formula & space group & functional & C$_V$ at 50 K [J/(mol K)] & C$_V$ at 100 K [J/(mol K)] & C$_V$ at 200 K [J/(mol K)] & C$_V$ at 298 K [J/(mol K)] & C$_V$ at 600 K [J/(mol K)] & C$_V$ at 1000 K [J/(mol K)] & observed \\
\hline
AgMgRuF6 & P-31c & r²SCAN & 45.9 & 96.3 & 162.0 & 189.9 & 215.1 & 220.5 & - \\
inverse spinel CuGa$_2$O$_4$ & No. 74 & r²SCAN & 14.0 & 47.6 & 102.2 & 132.3 & 161.7 & 169.4 & CuGa2O4 (Fd-3m): heat capacity 135.03 J/(mol K) (298 K) \\
Mg$_2$CdTeSe$_2$ & No. 36 & r2SCAN+rVV10 & 55.2 & 97.2 & 130.8 & 140.4 & 147.0 & 148.8 & - \\
CaRhTeO$_6$ & No. 149 & r²SCAN & 20.7 & 62.1 & 126.9 & 165.6 & 206.1 & 217.8 & - \\
Mg(VO)$_2$(PO$_4$)$_2$ & No. 12 & r2SCAN+U & 26 & 86 & 183 & 242 & 324 & 354 & - \\
La$_2$CoTiO$_6$ & No. 14 & r2SCAN+U & 34 & 90 & 166 & 202 & 236 & 244 & - \\
Sr$_2$Hf$_3$O$_8$ & No. 12 & r²SCAN & 49 & 116 & 208 & 257 & 304 & 317 & - \\
AcHS & P63/mmc & r²SCAN & 17.7 & 34.5 & 47.1 & 54.0 & 66.0 & 71.1 & - \\
Fe12O13 & P1 & r2SCAN+U & 62 & 215 & 425 & 515 & 592 & 612 & - \\
ordered Sn$_{0.5}$Ge$_{0.25}$Si$_{0.25}$ & No. 122 & r²SCAN & 7.9 & 14.7 & 21.0 & 23.0 & 24.4 & 24.8 & - \\
BaNbVO6 & P3 & r²SCAN & 36.9 & 78.3 & 135.0 & 168.3 & 206.1 & 217.8 & - \\
Ti2Se & Pnnm & r²SCAN & 10.8 & 37.2 & 61.2 & 68.1 & 73.2 & 74.1 & - \\
BaReH$_9$ & No. 194 & r²SCAN & 34 & 55 & 84 & 110 & 177 & 223 & - \\
GeAs$_2$O$_7$ & No. 2 & r²SCAN & 22 & 65 & 132 & 172 & 222 & 238 & - \\
Al$_2$CO & No. 115 & r²SCAN & 2.8 & 16.0 & 46.4 & 65.6 & 88.4 & 95.2 & - \\
K$_3$Au$_3$As$_2$ & No. 166 & r2SCAN+rVV10 & 107.2 & 160.8 & 188.0 & 194.4 & 198.4 & 199.2 & - \\
In$_2$SiS$_3$ & No. 2 & r2SCAN+rVV10 & 59.4 & 92.4 & 121.2 & 133.8 & 145.2 & 148.2 & - \\
C$_8$H$_{24}$As$_6$BiN$_2$RbS$_{12}$ & No. 148 & r2SCAN+rVV10 & 221 & 410 & 610 & 713 & 929 & 1091 & - \\
Pr$_2$SiO$_4$(CN$_2$) & No. 2 & r²SCAN & 30 & 79 & 140 & 173 & 217 & 235 & - \\
AlB2-type ZrB$_2$ & No. 191 & r²SCAN & 2.1 & 12.0 & 32.7 & 48.0 & 66.0 & 71.4 & heat capacity 48.37 J/(mol K) (AlB2 type, 298 K) \\
Cu3VTe2S2 & Cmm2 & r²SCAN & 57.6 & 116.8 & 167.2 & 183.2 & 195.2 & 197.6 & - \\
KUO$_3$I & No. 11 & r²SCAN & 50.4 & 83.4 & 113.4 & 127.2 & 142.2 & 147.0 & - \\
monoclinic Ga$_2$O$_3$ & - & r²SCAN & 9.5 & 33.5 & 70.0 & 91.0 & 114.0 & 120.5 & heat capacity 91.8 J/(mol K) (298 K) \\
K$_3$SbSe$_3$ & No. 198 & r2SCAN+rVV10 & 86.8 & 138.6 & 163.8 & 169.4 & 173.6 & 174.3 & - \\
Pt$_2$AlCrO$_8$ & No. 71 & r²SCAN & 16 & 61 & 150 & 206 & 270 & 288 & - \\
Bi$_2$Te & No. 164 & r2SCAN+rVV10 & 49.8 & 66.6 & 72.6 & 73.8 & 74.7 & 74.7 & - \\
AuSbO$_4$ & No. 9 & r²SCAN & 18.6 & 49.2 & 90.0 & 112.8 & 138.0 & 145.2 & - \\
SrCa$_2$WO$_6$ & No. 146 & r²SCAN & 33 & 87 & 160 & 197 & 234 & 243 & - \\
In$_2$SiSeS$_2$ & No. 2 & r2SCAN+rVV10 & 67.2 & 97.8 & 124.8 & 136.2 & 145.8 & 148.2 & - \\
La$_3$MnFeS$_7$ & No. 173 & r²SCAN & 80 & 176 & 254 & 277 & 294 & 298 & - \\
La3Ni2O6 & I4/mmm & r2SCAN+U & 42 & 113 & 199 & 234 & 263 & 271 & - \\
CaAg$_2$ & No. 74 & r²SCAN & 36.3 & 60.0 & 70.5 & 72.9 & 74.4 & 74.7 & - \\